Computed values

With GGA-PBEsol, we obtain for EuB6 (Pm-3m) a Hubbard-I f-to-conduction-band excitation energy of 1.1 eV.
With GGA-PBEsol, we obtain for BiEuBa$_{2}$O$_{6}$ (R$\bar{3}$) a Hubbard-I f-to-conduction-band excitation energy of 6.3 eV.
With GGA-PBEsol, we obtain for TmScTeS2 (Pmmn) a Hubbard-I f-to-conduction-band excitation energy of 6.0 eV.